Simulation summary

When CuNa₃Se₂ (R3̄c) is calculated with r²SCAN+rVV10, the cell volume (hexagonal axes, Z = 6) is 879.5 Å³.
When Zr₂Sc₂Se₃S₃ (Pm) is calculated with r2SCAN, the cell volume V is 231.6 Å³ and the number of atoms in the cell is 10.
When L1₁-ordered PtCu is calculated with EAM (force field), the unit-cell volume (hexagonal axes, Z = 3) is 76.86 Å³ and the volume per atom is 12.81 Å³.
When RhIr (P4/mmm) is calculated with PBEsol, the conventional cell volume (Z = 1) is 27.54 Å³.
When HfMgO₃ (I4/mcm) is calculated with SevenNet-0 (machine-learned potential), the conventional cell volume (20 atoms) is 250.0 Å³ and the volume per atom is 12.50 Å³.
We ran r²SCAN+rVV10 on Ga₂In₄Ba₂S₁₁ (P1) and found that its unit-cell volume is 479.8 Å³ and its number of formula units Z is 1.
When Mn₂As (P4/nmm) is calculated with r2SCAN, the cell volume (6 atoms) is 94.08 Å³.
When Zr3TiIn4Si6Te2 (P21/m) is calculated with r²SCAN+rVV10, the cell volume V is 649.9 Å³, the number of formula units Z is 2 and the volume per atom is 20.31 Å³.